Computed values

monoclinic ZnN₆ in C2 by DD-RSH-CAM => calculated widest band gap in the vicinity of the Fermi level 7.525 eV, calculated energy of the lowest unoccupied state relative to the highest occupied state 7.525 eV
tetragonal AgH₄MoNSe₄ in I-4, lattice parameters set to AgH₄MoNS₄ values by MS2 => calculated direct gap Eg,dir 1.260 eV
Zr2SnSe3Te3 in P3m1, on the lattice of Zr2TiSe3Te3 by r2SCAN+rVV10 => lowest optical-branch frequency at the BZ center (negative for an imaginary mode) 17.37 cm^-1
melt-quenched amorphous Ta₀.₇₁Zr₀.₂₉O₂.₃₅₅ by r2SCAN+rVV10 (remark: a learned potential made the glass; this method failed its lab check; its conductivities tend to be low) => AF thermal conductivity at 600 K 0.881 W/(m·K)
orthorhombic ordered ZnIn₁.₅Ga₄.₅ in Immm by r2SCAN => optical absorption per unit volume of a small spherical particle in water between 400 and 700 nm 3.7 μm²/μm³, optical absorption per unit volume of a small spherical particle in water between 700 and 1350 nm 1.2 μm²/μm³
P6₃mc AlN (11-20) deposited on P-3m1 La₂O₃ (01-11) by r2SCAN+rVV10 => work of interfacial separation 2.28 J/m^2, shortest interatomic distance across the interface 1.83 Å, interfacial dipole 2.06 eV
monoclinic SrFe₃P₄O₁₄ in P2₁/c by r2SCAN+U => elastic tensor component C46 -3.1 GPa
tetragonal Fe₂YSiGe in I4mm by LDA (remark: doubtful) => magnetization M 0.00 μB/atom
Ca2NiCoN2 in P42/mnm by r2SCAN => Ca 3d partial density of states at the Fermi level per eV per Ca atom 0.069, Ni 3d partial density of states at the Fermi level per eV per Ni atom 0.62, Co 3d partial density of states at the Fermi level per eV per Co atom 0.19, N 2p partial density of states at the Fermi level per eV per N atom 0.20
monoclinic strontium orthosilicate, CB electrons by HSE06+SOC => peak relaxation-time-normalized power factor at room temperature 2.7 ×10¹⁰ W/(m K² s), peak relaxation-time-normalized power factor at 600 K 7.4 ×10¹⁰ W/(m K² s), peak relaxation-time-normalized power factor at 900 K 13 ×10¹⁰ W/(m K² s)
monoclinic SnCuLa₂ in P2₁/m by r2SCAN => logarithmic volume derivative of the magnetic moment 0.60, bulk modulus 52.0 GPa
monoclinic In₂Pt₄Sr₃ in C2/m by r2SCAN => ε″ (interband, 3 eV) 7.4, ε″ (interband, 5 eV) 4.8